Calculations on Ni3Ba2NaO6 (Fmmm) with PBE+U yield a unit-cell volume (Z = 8) of 1369 Å³.